GaAlN2 in P4/mmm, -1% uniaxial strain along [001]
functional: optB88-vdW
E_strain: 0.766 meV per atom
longitudinal stress in uniaxial tension (+) or compression (−): -2.660 GPa

wurtzite InN in P63mc, +4.5% biaxial strain in the (0001) plane
functional: PET-MAD-S 1.6+D3(BJ) (machine-learned potential)
E_strain: 44.76 meV per atom
half-trace of the in-plane stress tensor (compression negative): 9.563 GPa

AlB2-type scandium diboride, +1.6% biaxial strain in the (10-10) plane
functional: CHGNet 0.3.0 (machine-learned potential)
E_strain: 5.047 meV per atom
half-trace of the in-plane stress tensor (compression negative): 4.660 GPa

GaAl2B3N6 in Cm, +0.75% uniaxial strain along [010]
functional: SevenNet-l3i5+D3(BJ) (machine-learned potential)
E_strain: 0.739 meV per atom
longitudinal stress in uniaxial tension (+) or compression (−): 3.481 GPa

Cd5S4Te in R3m, -0.75% uniaxial strain along [0001]
functional: Stillinger-Weber (force field)
E_strain: 0.453 meV per atom
longitudinal stress in uniaxial tension (+) or compression (−): -0.728 GPa

tetragonal NbSiAs in No. 129, -3.6% biaxial strain in the (001) plane, other dimensions held
functional: PET-OMat-S (machine-learned potential)
E_strain: 53.40 meV per atom
half-trace of the in-plane stress tensor (compression negative): -15.96 GPa

fluorite ceric oxide, +2% biaxial strain in the (001) plane
functional: SevenNet-0 (machine-learned potential)
E_strain: 11.30 meV per atom
half-trace of the in-plane stress tensor (compression negative): 6.635 GPa

trigonal ordered Cd0.5Hg0.5S in No. 156, -3.6% biaxial strain in the (10-10) plane
functional: PBE
E_strain: 15.96 meV per atom
half-trace of the in-plane stress tensor (compression negative): -2.615 GPa

cubic Na3SbSe4 in I-43m, +0.5% biaxial strain in the (001) plane
functional: PBEsol
E_strain: -0.017 meV per atom
half-trace of the in-plane stress tensor (compression negative): 0.196 GPa

3R-molybdenum(IV) selenide in No. 160, -2% biaxial strain in the (0001) plane
functional: LDA
E_strain: 11.85 meV per atom
half-trace of the in-plane stress tensor (compression negative): -4.918 GPa

trigonal ordered In0.5Ga0.5Sb in No. 156, -2% uniaxial strain along [11-20]
functional: PBEsol
E_strain: 2.570 meV per atom
longitudinal stress in uniaxial tension (+) or compression (−): -1.321 GPa

tetragonal ordered AlP0.5Sb0.5 in No. 115, -1.2% uniaxial strain along [110]
functional: PBEsol
E_strain: 0.735 meV per atom
longitudinal stress in uniaxial tension (+) or compression (−): -0.769 GPa

trigonal Ca2AsCl in No. 156, +3% biaxial strain in the (0001) plane
functional: PBEsol
E_strain: 10.06 meV per atom
half-trace of the in-plane stress tensor (compression negative): 1.852 GPa

trigonal Zn2CdMgO4 in No. 156, +1.5% biaxial strain in the (0001) plane
functional: PBE
E_strain: 2.869 meV per atom
half-trace of the in-plane stress tensor (compression negative): 2.382 GPa

Ti2CGe MAX phase, -0.75% uniaxial strain along [0001]
functional: MACE-MPA-0 (machine-learned potential)
E_strain: 0.382 meV per atom
longitudinal stress in uniaxial tension (+) or compression (−): -1.211 GPa

galena (lead monosulfide), -1.5% biaxial strain in the (001) plane
functional: LAK
E_strain: 5.644 meV per atom
half-trace of the in-plane stress tensor (compression negative): -2.184 GPa

tetragonal SiZrO4 in No. 119, -2.4% biaxial strain in the (001) plane
functional: rigid-ion Morse (force field)
remark: doubtful: it relaxed to a cell whose proportions differ from the given one's by over 8%
E_strain: 16.94 meV per atom
half-trace of the in-plane stress tensor (compression negative): -9.713 GPa

tetragonal ordered Hf0.25Zr0.75O2 in No. 115, +3.6% shear strain between [110] and [001]
functional: PBEsol
E_strain: 1.404 meV per atom
tangential stress: 1.151 GPa

rocksalt lanthanum monoselenide, +1.5% biaxial strain in the (001) plane, other dimensions held
functional: PET-OMat-S (machine-learned potential)
E_strain: 7.081 meV per atom
half-trace of the in-plane stress tensor (compression negative): 2.508 GPa

Al2NCl, two-dimensional crystal, +0.75% biaxial strain in its plane
functional: PET-OMAD-S (machine-learned potential)
E_strain: 0.710 meV per atom
mean in-plane 2D stress (positive = tensile): 0.400 N/m

rhombohedral AgNi in No. 166, +0.5% uniaxial strain along [0001]
functional: SevenNet-l3i5 (machine-learned potential)
E_strain: 0.185 meV per atom
longitudinal stress in uniaxial tension (+) or compression (−): 0.795 GPa

face-centered cubic palladium, +1.5% biaxial strain in the (001) plane
functional: PET-MAD-S 1.6 (machine-learned potential)
E_strain: 1.565 meV per atom
half-trace of the in-plane stress tensor (compression negative): 1.187 GPa

bcc columbium, -0.75% biaxial strain in the (001) plane
functional: MACE-MPA-0 (machine-learned potential)
E_strain: 1.569 meV per atom
half-trace of the in-plane stress tensor (compression negative): -1.856 GPa

cubic strontium difluoride in No. 225, -0.75% biaxial strain in the (110) plane
functional: PET-OMAD-S (machine-learned potential)
E_strain: 0.708 meV per atom
half-trace of the in-plane stress tensor (compression negative): -0.972 GPa

tetragonal Ni3Pt3CoMn in No. 115, -2.25% biaxial strain in the (001) plane
functional: PET-OMat-S (machine-learned potential)
E_strain: 11.28 meV per atom
half-trace of the in-plane stress tensor (compression negative): -6.387 GPa

trigonal lithium zirconium nitride in No. 164, +2% uniaxial strain along [11-20]
functional: PET-OMat-S (machine-learned potential)
E_strain: 3.970 meV per atom
longitudinal stress in uniaxial tension (+) or compression (−): 6.118 GPa

monoclinic Mo4S4SeTe3 in No. 8, -1.6% biaxial strain in the (100) plane
functional: SevenNet-l3i5+D3(BJ) (machine-learned potential)
E_strain: 5.962 meV per atom
half-trace of the in-plane stress tensor (compression negative): -3.036 GPa

zincblende gallium(III) antimonide, -3% uniaxial strain along [001], other dimensions held
functional: LAK
E_strain: 8.038 meV per atom
longitudinal stress in uniaxial tension (+) or compression (−): -2.793 GPa

cubic dimagnesium silicide in No. 225, -0.75% uniaxial strain along [110]
functional: r2SCAN
E_strain: 0.451 meV per atom
longitudinal stress in uniaxial tension (+) or compression (−): -0.911 GPa

kotulskite (palladium monotelluride) in No. 194, +1.5% biaxial strain in the (0001) plane
functional: PET-MAD-S 1.6 (machine-learned potential)
E_strain: 4.153 meV per atom
half-trace of the in-plane stress tensor (compression negative): 2.012 GPa

tetragonal ZrCeBa2O6 in No. 123, +2.4% uniaxial strain along [110]
functional: SevenNet-0 (machine-learned potential)
E_strain: 5.379 meV per atom
longitudinal stress in uniaxial tension (+) or compression (−): 4.246 GPa

Cd2Zn2Se3Te in Pmm2, +3.6% shear strain between [001] and [010]
functional: PBE
E_strain: 2.857 meV per atom
tangential stress: 0.912 GPa